Computed values

Sn3NiY3 (C2/m)
functional: r2SCAN+rVV10, harmonic
softest cell-doubling zone-boundary phonon in r2SCAN (imaginary frequencies given as negative): 24 cm-1
largest vibrational wavenumber at the Brillouin-zone centre (r2SCAN, LO shift omitted): 225 cm-1
softest optical mode frequency at the Γ point (r2SCAN, negative for an unstable mode): 50 cm-1
mode-averaged phonon frequency ω_avg from the r2SCAN meta-GGA: 130 cm-1
r2SCAN zero-point vibrational energy: 24.2 meV atom⁻¹
r2SCAN ratio of the top to the bottom of the first phonon gap (1 if gapless): 1